We ran r2SCAN+rVV10 on C5H9ErN2O8 (C2221) and found that its electric field gradient (EFG) V$_{zz}$ at nitrogen nuclei is -5.00 ×10²¹ V/m², its N quadrupolar asymmetry parameter η$_Q$ is 0.49, its magnitude of C$_Q$(N) is 2.47 MHz and its frequency of the uppermost N NQR line is 2.16 MHz.
We ran r2SCAN on V12Si3As (Pmmm) and found that its electric field gradient (EFG) V$_{zz}$ at arsenic nuclei is 0.67 ×10²¹ V/m², its As quadrupolar asymmetry parameter η$_Q$ is 0.17, its magnitude of C$_Q$(As) is 5.03 MHz and its frequency of the uppermost As NQR line is 2.53 MHz.
When Fe3 Mn1 S4 (P$\bar{4}$3m) is calculated with r2SCAN, the electric field gradient (EFG) V$_{zz}$ at sulfur nuclei is -1.63 ×10²¹ V/m², the S quadrupolar asymmetry parameter η$_Q$ is 0.15, the magnitude of C$_Q$(S) is 2.74 MHz and the frequency of the uppermost S NQR line is 1.38 MHz.
We ran r2SCAN on K3 Li1 O6 Th2 (C2/m) and found that its electric field gradient (EFG) V$_{zz}$ at lithium nuclei is 0.08 ×10²¹ V/m², its Li quadrupolar asymmetry parameter η$_Q$ is 0.49, its magnitude of C$_Q$(Li) is 0.077 MHz, its frequency of the uppermost Li NQR line is 0.040 MHz, its electric field gradient (EFG) V$_{zz}$ at thorium nuclei is 40.3 ×10²¹ V/m² and its Th quadrupolar asymmetry parameter η$_Q$ is 0.09.